First-principles data

- La2Rh4As3P [P-4m2]: DFT (r2SCAN) electrons per atom (filled shells, La 5d) 2.2, band centre from the Fermi level (filled shells, La 5d) -2.85 eV, electrons per atom (filled shells, La 4f) 0.2, band centre from the Fermi level (filled shells, La 4f) -2.04 eV, electrons per atom (filled shells, Rh 4d) 8.3, band centre from the Fermi level (filled shells, Rh 4d) -2.99 eV
- Na₂ZnMnO₄ [P2/m, #10]: r²SCAN+U electrons per atom (filled shells, Zn 3d) 9.9, band centre from the valence band top (filled shells, Zn 3d) -4.79 eV, electrons per atom (filled shells, Mn 3d) 4.8, band centre from the valence band top (filled shells, Mn 3d) -4.72 eV, electrons per atom (filled shells, O 2p) 5.2, band centre from the valence band top (filled shells, O 2p) -3.30 eV
- C14H28Cu2O20 [P-1]: r²SCAN+rVV10 electrons per atom (filled shells, O 2p) 4.9, band centre from the valence band top (filled shells, O 2p) -4.26 eV
- K₃YPu₂O₉ [C2, #5]: r²SCAN+U electrons per atom (filled shells, K 3p) 6.0, band centre from the valence band top (filled shells, K 3p) -12.15 eV, electrons per atom (filled shells, Y 4d) 1.2, band centre from the valence band top (filled shells, Y 4d) -2.57 eV, electrons per atom (filled shells, Pu 6d) 1.6, band centre from the valence band top (filled shells, Pu 6d) -3.43 eV
- Ti₄FeRu₃ [Pmmm, #47]: DFT (r2SCAN) electrons per atom (filled shells, Ti 3d) 2.8, band centre from the Fermi level (filled shells, Ti 3d) -2.57 eV, electrons per atom (filled shells, Fe 3d) 6.9, band centre from the Fermi level (filled shells, Fe 3d) -1.87 eV, electrons per atom (filled shells, Ru 4d) 7.4, band centre from the Fermi level (filled shells, Ru 4d) -3.02 eV
- NaFe₂I₈ [C2/m, #12]: r²SCAN+U+rVV10 electrons per atom (filled shells, Fe 3d) 6.1, band centre from the Fermi level (filled shells, Fe 3d) -5.53 eV, electrons per atom (filled shells, I 5p) 5.4, band centre from the Fermi level (filled shells, I 5p) -1.52 eV
- Zr₆AsSe₂ [Pnnm, #58]: DFT (r2SCAN) electrons per atom (filled shells, Se 4p) 4.4, band centre from the Fermi level (filled shells, Se 4p) -5.39 eV
- Ac₂CoScO₆ [C2/m, #12]: r²SCAN+U electrons per atom (filled shells, Co 3d) 7.1, band centre from the valence band top (filled shells, Co 3d) -1.86 eV, electrons per atom (filled shells, Sc 3d) 1.2, band centre from the valence band top (filled shells, Sc 3d) -2.80 eV, electrons per atom (filled shells, Ac 6d) 1.0, band centre from the valence band top (filled shells, Ac 6d) -2.61 eV
- Sr₂NiRhZn₆ [Fm3̄m, #225]: DFT (r2SCAN) electrons per atom (filled shells, Ni 3d) 9.1, band centre from the Fermi level (filled shells, Ni 3d) -2.10 eV, electrons per atom (filled shells, Rh 4d) 8.9, band centre from the Fermi level (filled shells, Rh 4d) -2.57 eV, electrons per atom (filled shells, Zn 3d) 10, band centre from the Fermi level (filled shells, Zn 3d) -7.15 eV
- C20H20AgF6N4Sb [I-4]: r²SCAN+rVV10 electrons per atom (filled shells, C 2p) 2.9, band centre from the valence band top (filled shells, C 2p) -5.37 eV, electrons per atom (filled shells, N 2p) 3.6, band centre from the valence band top (filled shells, N 2p) -4.72 eV, electrons per atom (filled shells, H 1s) 0.7, band centre from the valence band top (filled shells, H 1s) -6.42 eV
- CsUBr₅ [C2/c, #15]: r²SCAN+U electrons per atom (filled shells, Cs 5p) 6.0, band centre from the valence band top (filled shells, Cs 5p) -7.13 eV, electrons per atom (filled shells, U 6d) 2.2, electrons per atom (filled shells, U 5f) 2.8, band centre from the valence band top (filled shells, U 5f) -0.57 eV, electrons per atom (filled shells, Br 4p) 5.3
- CuNi₃Sn₂S₈ [Imm2, #44]: DFT (r2SCAN) electrons per atom (filled shells, Sn 5p) 2.0, electrons per atom (filled shells, S 3p) 4.7, band centre from the Fermi level (filled shells, S 3p) -3.58 eV